DFT results

Compound; Symmetry; Theory; Optical dielectric constant (real part, 633 nm); ε″(633 nm)
Lu₄Ir₇Ge₆; #229; DFT (r2SCAN); 20; 16
BaPt6Si4; P1; DFT (r2SCAN); -0.78; 17
K₃Mn₂O₈; #166; r2SCAN+U; 6.5; 0.26
Rh5Be7; Immm; DFT (r2SCAN); 1.8; 19
Y₆Mg₅Sn; #65; DFT (r2SCAN); -2.2; 19
La₃Pt₄Au₂; #12; DFT (r2SCAN); 8.3; 17
BaSr2Zn2Ge2; R-3m; r2SCAN+rVV10; 5.3; 16
La₂MgAu₃Zn₄; #115; DFT (r2SCAN); -8.1; 13
Y₃ScGa₁₂; #123; DFT (r2SCAN); -13; 35
La₂Zn₃In₃; #47; DFT (r2SCAN); -17; 19
ScPd₂; #12; DFT (r2SCAN); 4.8; 20
Sr₂AuGaP; #11; r2SCAN+rVV10; 6.7; 6.4
Ta5Sb; Cmmm; DFT (r2SCAN); -1.4; 26
Rh₂CuZn₃; #123; DFT (r2SCAN); -4.9; 21
rubidium hexabromoantimonate(IV); #225; r2SCAN+rVV10; 4.2; 0.93
EuCo₂Si₂; #139; DFT (r2SCAN); 0.24; 14
Ba₂Au₆SnSb; #12; DFT (r2SCAN); -6.7; 12
BaBi₂Sb; #12; r2SCAN+rVV10; -3.6; 20
Y4Mg7Si6; C2/m; DFT (r2SCAN); 6.7; 20
Ca7Sn2GeN2; Cmmm; DFT (r2SCAN); 11; 10
Nb₅PdPt₄; #123; DFT (r2SCAN); -10; 33
ZnGa₄Al₂; #11; DFT (r2SCAN); -47; 32
Sr₄Rh; #64; r2SCAN+rVV10; -4.8; 7.7
Ni₃ZnB; #194; DFT (r2SCAN); -8.5; 11
Ru₄Ir₃; #176; DFT (r2SCAN); 3.9; 43
La₂NiCu₃Ge₄; #115; DFT (r2SCAN); -1.3; 15
AlCr₄S₈; #216; DFT (r2SCAN); 11; 4.4
MgNi₁₂B₅; #71; DFT (r2SCAN); -5.8; 21
Pd₅AuIn₆; #65; DFT (r2SCAN); -6.3; 12
CuIn₃; #62; DFT (r2SCAN); -39; 20
ScPd2Ga; Fm-3m; DFT (r2SCAN); -5.4; 6.7
RhCuGa₆; #65; DFT (r2SCAN); -11; 19